We ran r²SCAN+rVV10 on anti-Ruddlesden–Popper Ca₄Bi₂O and found that its basal-plane hole effective mass is 0.31 m0 and its m_h* along c is 0.61 m0.
We ran DFT-r2SCAN on SrCuScSe₂S (Cmcm) and found that its hole effective mass along a is 0.32 m0, its m_h* along c is 1.3 m0 and its b-axis hole effective mass is 1.3 m0.
When 2-MnP₄ is calculated with DFT-r2SCAN, the valence-band hole effective mass at an angle of 36° to a is 0.88 m0, the hole effective mass at 41 degrees from the crystallographic c direction is 1.5 m0 and the hole effective mass at 18° from the normal to the ab plane is 3.5 m0.
When GdCu₂ScO₄ (P3̄m1) is calculated with DFT-r2SCAN, the basal-plane hole effective mass is 2.4 m0 and the m_h* along c is 18 m0.
We ran r²SCAN+rVV10 on LiTlReCl₆ (P3̄1c) and found that its basal-plane hole effective mass is 4.3 m0 and its m_h* along c is 3.3 m0.
We ran DFT-r2SCAN on CeMgPa₂O₈ (I4̄m2) and found that its basal-plane hole effective mass is 1.7 m0 and its m_h* along c is 2.5 m0.
When IrBrF2 (C2/m) is calculated with r²SCAN+rVV10, the [101̄] hole mass is 1.3 m0, the b-axis hole effective mass is 17 m0 and the hole effective mass at 5° from [101] is 22 m0.
When Ba₂GdGaS₅ (P1̄) is calculated with r²SCAN+rVV10, the hole effective mass at 5° from the normal to the ab plane is 0.45 m0, the hole effective mass m_h* at 19° from the b* axis is 2.8 m0 and the valence-band hole effective mass at an angle of 8° to a is 3.1 m0.
When C₁₄H₁₆CuN₆S₂ (Cmc2₁) is calculated with r²SCAN+rVV10, the m_h* along c is 1.6 m0, the b-axis hole effective mass is 2.7 m0 and the hole effective mass along a is 22 m0.
When K(O₂)₄ (P1) is calculated with r²SCAN+rVV10, the hole effective mass at 18° from [111̄] is 1.1 m0, the hole effective mass at 20° from [111] is 5.0 m0 and the hole effective mass at 10° from [11̄0] is 17 m0.
When Li₈PuS₆ (R3̄) is calculated with DFT-r2SCAN, the basal-plane hole effective mass is 2.0 m0 and the m_h* along c is 2.5 m0.
When Y2GeBr2 (R-3m) is calculated with r²SCAN+rVV10, the basal-plane hole effective mass is 0.73 m0 and the m_h* along c is 17 m0.
We ran DFT-r2SCAN on K₄Mg₃F₁₀ (I4/mmm) and found that its basal-plane hole effective mass is 8.2 m0 and its m_h* along c is 9.7 m0.
When orthorhombic NbO(PO4) (Pnma) is calculated with DFT-r2SCAN, the b-axis hole effective mass is 1.1 m0, the m_h* along c is 5.8 m0 and the hole effective mass along a is 16 m0.
When C₁₀H₁₅N₃O₅ (P2₁) is calculated with r²SCAN+rVV10, the hole eff. mass (19° from bc-plane normal) is 4.4 m0, the b-axis hole effective mass is 11 m0 and the hole effective mass at 19 degrees from the crystallographic c direction is 12 m0.
When LiBS₂O₈ (Pc) is calculated with DFT-r2SCAN, the [101̄] hole mass is 48 m0.
When KFeCl2F (P4/mmm) is calculated with r²SCAN+U, the basal-plane hole effective mass is 4.6 m0.
We ran DFT-r2SCAN on CuBO2 (I-42d) and found that its basal-plane hole effective mass is 6.6 m0.
We ran r²SCAN+rVV10 on Hg₃SnO₂F₆ (P3̄m1) and found that its basal-plane hole effective mass is 3.4 m0 and its m_h* along c is 6.4 m0.
We ran DFT-r2SCAN on Na₃Ag(NO₃)₄ (R32) and found that its basal-plane hole effective mass is 5.0 m0 and its m_h* along c is 9.3 m0.
We ran DFT-r2SCAN on YZn₃As₃ (Pnma) and found that its b-axis hole effective mass is 0.27 m0, its m_h* along c is 0.44 m0 and its hole effective mass along a is 1.2 m0.
When Cs₃BaPb₂Cl₉ (P3̄m1) is calculated with r²SCAN+rVV10, the basal-plane hole effective mass is 0.68 m0 and the m_h* along c is 0.67 m0.
When FrHF₂ (I4/mcm) is calculated with DFT-r2SCAN, the basal-plane hole effective mass is 3.3 m0 and the m_h* along c is 3.7 m0.
When NaY(IO₃)₄ (Cc) is calculated with r²SCAN+rVV10, the m_h* along c is 7.2 m0 and the b-axis hole effective mass is 24 m0.
When FrGdZnTe₃ (Cmcm) is calculated with r²SCAN+rVV10, the hole effective mass along a is 0.21 m0, the m_h* along c is 1.7 m0 and the b-axis hole effective mass is 3.1 m0.
We ran r²SCAN+rVV10 on K₂CuNbS₄ (Fddd) and found that its m_h* along c is 0.85 m0, its hole effective mass along a is 1.1 m0 and its b-axis hole effective mass is 2.8 m0.
We ran DFT-r2SCAN on RbLa₉Ir₄O₂₄ (I4/m) and found that its basal-plane hole effective mass is 4.7 m0.
When lead-tin yellow type I (Pb₂SnO₄) (P4₂/mbc) is calculated with DFT-r2SCAN, the basal-plane hole effective mass is 2.2 m0 and the m_h* along c is 1.7 m0.
When Ca₂CuO₂I₂ (I4/mmm) is calculated with r²SCAN+rVV10, the basal-plane hole effective mass is 0.47 m0 and the m_h* along c is 38 m0.
We ran r²SCAN+U on NiMn2Ti3(PO4)6 (R3) and found that its basal-plane hole effective mass is 26 m0 and its m_h* along c is 5.0 m0.
When TlRuBrCl6 (P1) is calculated with r²SCAN+rVV10, the hole effective mass at 3° from [11̄0] is 1.7 m0 and the hole effective mass at 27° from [111̄] is 14 m0.
When AgAl₁₁O₁₇ (Cmcm) is calculated with DFT-r2SCAN, the hole effective mass along a is 4.2 m0 and the m_h* along c is 24 m0.